Calculated properties

GaAs with 45% AlAs, doped with 10^19 cm⁻³ Be, grown at 900 °C with anion share 0.65 by HSE (33% exact exchange) defect energies in mass action -> base-10 logarithm of the hole concentration per cm³ 19.00, thermodynamic supersaturation -0.342 eV
diamond (C), doped with 10^20.15 cm⁻³ B, grown at 1700 °C by HSE (25% exact exchange, 33% in cubic BN) defect energies in mass action -> base-10 logarithm of the hole concentration per cm³ 19.13, log₁₀ of the solute saturation concentration in cm⁻³ 19.82, thermodynamic supersaturation 0.261 eV
BAs, doped with 10^19.2 cm⁻³ Be, grown at 900 °C with anion share 0.2 and 10^−2 bar of hydrogen, annealed at 900 °C by HSE06 (33% exact exchange in cubic BN) defect energies in mass action -> base-10 logarithm of the hole concentration per cm³ 19.20, log₁₀ of the solute saturation concentration in cm⁻³ 19.06, thermodynamic supersaturation 0.0679 eV
WS2, doped with 10^15.8 cm⁻³ Ta, grown at 1100 °C with anion share 0.7 by VASP (PBEsol with hybrid band edges) -> base-10 logarithm of the hole concentration per cm³ 15.44, acceptor level EA 0.203 eV, thermodynamic supersaturation -2.04 eV
GaSb, doped with 10^20.37 cm⁻³ Zn, grown at 700 °C with anion share 1 and 10^−1 bar of hydrogen, annealed at 400 °C by our DFT code (r2SCAN) -> base-10 logarithm of the hole concentration per cm³ 20.37, acceptor level EA 0.0106 eV, log₁₀ of the solute saturation concentration in cm⁻³ 20.84, thermodynamic supersaturation -0.375 eV
Na-doped CuI (10^16.5 cm⁻³) grown at 190 °C with an anion share of 0.75 by HSE (33% exact exchange) defect energies in mass action -> base-10 logarithm of the hole concentration per cm³ 19.84, log₁₀ of the solute saturation concentration in cm⁻³ 12.00, thermodynamic supersaturation 0.414 eV
Si:Ga (N_Ga = 10^20.3 cm⁻³, T_growth = 1200 °C) by VASP (PBEsol with hybrid band edges) -> base-10 logarithm of the hole concentration per cm³ 20.30, log₁₀(compensating charge density/cm⁻³) 17.54, thermodynamic supersaturation 0.156 eV
4H-SiC, doped with 10^19.6 cm⁻³ Al and 10^19 cm⁻³ Ge, grown at 2000 °C with anion share 1 by our DFT code (r2SCAN) -> base-10 logarithm of the hole concentration per cm³ 18.86, acceptor level EA 0.160 eV, thermodynamic supersaturation -0.819 eV
silicon grown at 850 °C under a hydrogen partial pressure of 10^−3.5 bar with aluminum and antimony concentrations of 10^16 and 10^18.1 cm⁻³ respectively by VASP (PBEsol with hybrid band edges) -> base-10 logarithm of the hole concentration per cm³ 3.112, acceptor level EA 0.0327 eV, log₁₀ of the solute saturation concentration in cm⁻³ 18.78, thermodynamic supersaturation -0.225 eV
Be-doped BP (10^18.55 cm⁻³) grown at 1100 °C with an anion share of 0.1 by VASP (PBEsol) -> base-10 logarithm of the hole concentration per cm³ 18.33, log₁₀ of the solute saturation concentration in cm⁻³ 19.69, thermodynamic supersaturation -0.466 eV
Mg-doped GaSe (10^17.5 cm⁻³) grown at 600 °C with an anion share of 0 by VASP (PBEsol) -> base-10 logarithm of the hole concentration per cm³ 5.450, acceptor level EA 0.0670 eV
As-doped ZnTe (10^20.1 cm⁻³) grown at 1000 °C with an anion share of 0.2 by VASP (PBEsol with hybrid band edges) -> base-10 logarithm of the hole concentration per cm³ 19.93, acceptor level EA 0.0495 eV, log₁₀(compensating charge density/cm⁻³) 19.56, thermodynamic supersaturation 0.239 eV